Computed values

Within r2SCAN + SOC, Co5V in No. 65 is found to have a spin magnetisation of 1.12 T.
GaCoY2 in No. 38 was studied in r2SCAN + SOC, where its spin magnetisation equals 0.10 T.
PdW4V5 in No. 123 was studied in r2SCAN + SOC, where its spin magnetisation equals 0.13 T.
Within r2SCAN + SOC, SnRhNiTi in No. 119 is found to have a spin magnetisation of 0.20 T.
Within r2SCAN + SOC, CrTa2B6 in No. 191 is found to have a spin magnetisation of 0.37 T.
Co8Sc in No. 139 was studied in r2SCAN + SOC, where its spin magnetisation equals 1.46 T.
Within r2SCAN + SOC, SnMnTi in No. 194 is found to have a spin magnetisation of 0.47 T.
Within r2SCAN + SOC, CuMnSrAs2 in No. 119 is found to have a spin magnetisation of 0.45 T.
Within r2SCAN + SOC, Co2WTi3 in No. 123 is found to have a spin magnetisation of 0.17 T.
Within r2SCAN + SOC, TaMnPt2 in P4/mmm is found to have a spin magnetisation of 0.39 T.
Pt2Co3Nb2 in No. 12 was studied in r2SCAN + SOC, where its spin magnetisation equals 0.33 T.
Co5Fe2 in No. 12 was studied in r2SCAN + SOC, where its spin magnetisation equals 2.25 T.
MnCo2AuN in P4/mmm was studied in r2SCAN + SOC, where its spin magnetisation equals 1.37 T.
Within r2SCAN + SOC, Rh4CoV4 in No. 139 is found to have a spin magnetisation of 0.12 T.
Ni9Zr2Ca in No. 166 was studied in r2SCAN + SOC, where its spin magnetisation equals 0.11 T.
Within r2SCAN + SOC, MnV2Ge in No. 40 is found to have a spin magnetisation of 0.19 T.
Co5Fe6Mn in No. 65 was studied in r2SCAN + SOC, where its spin magnetisation equals 2.46 T.
Within r2SCAN + SOC, Y2Co3Si in R-3m is found to have a spin magnetisation of 0.34 T.
Cr2TlSe4 in No. 10 was studied in r2SCAN + SOC, where its spin magnetisation equals 0.35 T.
Within r2SCAN + SOC, GaCoPt2 in No. 139 is found to have a spin magnetisation of 0.46 T.
YZr2Fe9 in R-3m was studied in r2SCAN + SOC, where its spin magnetisation equals 1.21 T.
Within r2SCAN + SOC, PtNi4La in No. 65 is found to have a spin magnetisation of 0.23 T.
Within r2SCAN + SOC, Ni6CuS8 in No. 148 is found to have a spin magnetisation of 0.12 T.
Within r2SCAN + SOC, Cr2MgO6 in No. 38 is found to have a spin magnetisation of 0.18 T.